Calculated properties

C6H7K2NO9S (space group P-1, #2) by r2SCAN+rVV10 => K 3p electron count per atom (filled states) 6.0, K 3p-band center vs. VBM (occupied states) -11.90 eV, C 2p electron count per atom (filled states) 2.6, C 2p-band center vs. VBM (occupied states) -5.10 eV, O 2p electron count per atom (filled states) 4.7, O 2p-band center vs. VBM (occupied states) -3.96 eV
Cs2NaScBi2 (space group Ibam, #72) by r2SCAN+rVV10 => Cs 5p electron count per atom (filled states) 6.0, Cs 5p-band center vs. VBM (occupied states) -9.61 eV, Sc 3d electron count per atom (filled states) 1.6, Sc 3d-band center vs. VBM (occupied states) -1.05 eV, Bi 6s electron count per atom (filled states) 1.8, Bi 6s-band center vs. VBM (occupied states) -9.77 eV
Y3Ru2Zn9 (space group Immm, #71) by DFT-r2SCAN => Y 4d electron count per atom (filled states) 2.6, barycentre of the filled part of the Y 4d band referenced to the Fermi energy -2.23 eV, Ru 4d electron count per atom (filled states) 7.9, barycentre of the filled part of the Ru 4d band referenced to the Fermi energy -1.85 eV, Zn 3d electron count per atom (filled states) 9.9, barycentre of the filled part of the Zn 3d band referenced to the Fermi energy -7.38 eV
ZnHfN2 (space group P3m1) by DFT-r2SCAN => Zn 3d electron count per atom (filled states) 9.9, Zn 3d-band center vs. VBM (occupied states) -6.15 eV, Hf 5d electron count per atom (filled states) 2.0, Hf 5d-band center vs. VBM (occupied states) -3.62 eV, N 2p electron count per atom (filled states) 4.4, N 2p-band center vs. VBM (occupied states) -2.86 eV
C12H12Cl2CuN2O10 (space group P-1) by r2SCAN+rVV10 => C 2p electron count per atom (filled states) 2.8, C 2p-band center vs. VBM (occupied states) -4.89 eV, O 2p electron count per atom (filled states) 4.8, O 2p-band center vs. VBM (occupied states) -3.81 eV, Cl 3p electron count per atom (filled states) 1.4, Cl 3p-band center vs. VBM (occupied states) -7.99 eV
C14H13NO5 (space group P-1, #2) by r2SCAN+rVV10 => C 2p electron count per atom (filled states) 2.7, C 2p-band center vs. VBM (occupied states) -4.49 eV, H 1s electron count per atom (filled states) 0.7, H 1s-band center vs. VBM (occupied states) -5.36 eV, O 2p electron count per atom (filled states) 4.6, O 2p-band center vs. VBM (occupied states) -3.30 eV
C15H12AgF3N4O3S (space group P-1) by r2SCAN+rVV10 => Ag 4d electron count per atom (filled states) 9.8, Ag 4d-band center vs. VBM (occupied states) -1.86 eV, C 2p electron count per atom (filled states) 2.7, C 2p-band center vs. VBM (occupied states) -5.29 eV, O 2p electron count per atom (filled states) 4.8, O 2p-band center vs. VBM (occupied states) -3.87 eV
Zr4AlSi (space group P4/mcc, #124) by DFT-r2SCAN => Zr 4d electron count per atom (filled states) 3.1, barycentre of the filled part of the Zr 4d band referenced to the Fermi energy -1.18 eV, Al 3p electron count per atom (filled states) 2.4, barycentre of the filled part of the Al 3p band referenced to the Fermi energy -1.93 eV, Si 3p electron count per atom (filled states) 3.0, barycentre of the filled part of the Si 3p band referenced to the Fermi energy -2.73 eV
K4InPu3O12 (space group P-1, #2) by r2SCAN+U => Pu 6d electron count per atom (filled states) 1.6, Pu 6d-band center vs. VBM (occupied states) -3.40 eV, Pu 5f electron count per atom (filled states) 4.7, Pu 5f-band center vs. VBM (occupied states) -1.93 eV, O 2p electron count per atom (filled states) 4.6, O 2p-band center vs. VBM (occupied states) -2.42 eV
Hg3SiO2F6 (space group P-3m1) by r2SCAN+rVV10 => F 2p electron count per atom (filled states) 5.7, F 2p-band center vs. VBM (occupied states) -2.86 eV
tetragonal Ruddlesden-Popper Sr3Hf2O7 (space group I4/mmm) by DFT-r2SCAN => Hf 5d electron count per atom (filled states) 1.8, Hf 5d-band center vs. VBM (occupied states) -2.94 eV, O 2p electron count per atom (filled states) 5.1, O 2p-band center vs. VBM (occupied states) -1.74 eV
Y8Ge3Se3S (space group R-3m, #166) by r2SCAN+rVV10 => Y 4d electron count per atom (filled states) 2.0, barycentre of the filled part of the Y 4d band referenced to the Fermi energy -2.76 eV, Ge 4s electron count per atom (filled states) 1.3, barycentre of the filled part of the Ge 4s band referenced to the Fermi energy -8.28 eV, Ge 4p electron count per atom (filled states) 3.3, barycentre of the filled part of the Ge 4p band referenced to the Fermi energy -1.83 eV